ScRhAu2 (I-4m2)
functional: r2SCAN
volume of the unit cell: 133.9 Å³
number of atoms in the cell: 8

Cs2 F5 H1 V2 (Amm2, #38)
functional: r2SCAN+U
volume of the unit cell: 662.8 Å³
number of atoms in the cell: 40

Bi1 F1 I2 (Immm, #71)
functional: r2SCAN+rVV10
volume of the unit cell: 281.6 Å³
number of atoms in the cell: 8

Be2 Cd3 Se2 Te3 (R3m, #160)
functional: PBEsol
volume of the unit cell (hexagonal axes): 807.6 Å³
number of atoms in the cell: 30

In6Ga2PtO8 (Fm-3m)
functional: HSE06
volume of the unit cell (Z = 4): 1006 Å³

NaLi4F5 (C2/m)
functional: r2SCAN
volume of the unit cell: 177.0 Å³
number of formula units Z: 2

WC-type niobium mononitride
functional: r2SCAN+rVV10
volume of the unit cell (2 atoms): 22.07 Å³

InSiPSe (P63mc)
functional: r2SCAN+rVV10
volume of the unit cell (8 atoms): 196.9 Å³
volume per atom: 24.61 Å³

zinc(II) nitrate (Zn(NO<sub>3</sub>)<sub>2</sub>) (Pa-3, #205)
functional: r2SCAN+rVV10
volume of the unit cell (36 atoms): 410.4 Å³

chromium monosulfide (CrS) (P4<sub>2</sub>/mmc, #131)
functional: r2SCAN+rVV10
volume of the unit cell (Z = 2): 79.52 Å³
volume per atom: 19.88 Å³

Yb2AsS (R-3m)
functional: r2SCAN
volume of the unit cell (hexagonal axes): 278.6 Å³
number of atoms in the cell: 12

In1 O1 Sc3 (Pm-3m, #221)
functional: OFR2
volume of the unit cell (Z = 1): 85.85 Å³

MoO2-type technetium dioxide
functional: PBE
volume of the unit cell: 130.6 Å³
number of formula units Z: 4
volume per atom: 10.88 Å³

Fe1 Li2 Ni9 (P4/mmm, #123)
functional: r2SCAN
volume of the unit cell (Z = 1): 127.9 Å³

V2WO6 (P42/mnm)
functional: r2SCAN
volume of the unit cell (Z = 2): 189.4 Å³

divanadium phosphide (V<sub>2</sub>P) (Pnma, #62)
functional: r2SCAN
volume of the unit cell (Z = 4): 150.5 Å³

GaAl7N8 (Cm)
functional: r2SCAN
volume of the unit cell (32 atoms): 337.0 Å³
volume per atom: 10.53 Å³

ordered ScSe<sub>0.5</sub>S<sub>0.5</sub> (R3m, #160)
functional: LDA
volume of the unit cell (hexagonal axes): 214.7 Å³
number of atoms in the cell: 12

Cu3 Li2 N2 Na1 (C2, #5)
functional: r2SCAN
volume of the unit cell (16 atoms): 220.3 Å³

Ag2 Ca2 F2 Se1 Te1 (P4mm, #99)
functional: HSE06
volume of the unit cell: 158.3 Å³
number of atoms in the cell: 8
volume per atom: 19.79 Å³

In1 Ru3 Sc2 (Cmmm, #65)
functional: r2SCAN
volume of the unit cell: 195.7 Å³
number of formula units Z: 2

GaClF2 (P4/ncc)
functional: optB86b-vdW
volume of the unit cell (Z = 4): 282.4 Å³

Ba2 O6 Sb1 Tb1 (Fm-3m, #225)
functional: r2SCAN
volume of the unit cell (Z = 4): 606.3 Å³
volume per atom: 15.16 Å³

eta-Ti3N2 (R-3m)
functional: MACE-MPA-0 (machine-learned potential)
volume of the unit cell (hexagonal axes, Z = 3): 168.7 Å³

Mn1 Nb3 P4 (P-6m2, #187)
functional: r2SCAN+rVV10
volume of the unit cell: 124.7 Å³
number of atoms in the cell: 8

Cr2 Mn1 N1 Zn1 (Amm2, #38)
functional: r2SCAN
volume of the unit cell (10 atoms): 125.4 Å³
volume per atom: 12.54 Å³

potassium trichlorocuprate(I) (K<sub>2</sub>CuCl<sub>3</sub>) (Pnma, #62)
functional: r2SCAN
volume of the unit cell (Z = 4): 617.8 Å³
volume per atom: 25.74 Å³

B4 C4 Nb4 Ta3 (Immm, #71)
functional: r2SCAN
volume of the unit cell: 325.8 Å³
number of atoms in the cell: 30
volume per atom: 10.86 Å³

AgMg2GaTe4 (I-4)
functional: HSE06
volume of the unit cell: 517.1 Å³
number of atoms in the cell: 16
volume per atom: 32.32 Å³

O9 Pb3 Sb4 (R3, #146)
functional: r2SCAN
volume of the unit cell (hexagonal axes): 1147 Å³
number of formula units Z: 3
volume per atom: 23.89 Å³

Ag1 Al1 (Fd-3m, #227)
functional: r2SCAN
volume of the unit cell: 527.6 Å³
number of formula units Z: 16
volume per atom: 16.49 Å³

Be1 Hg3 S4 (I-42m, #121)
functional: PBEsol
volume of the unit cell: 351.5 Å³
number of atoms in the cell: 16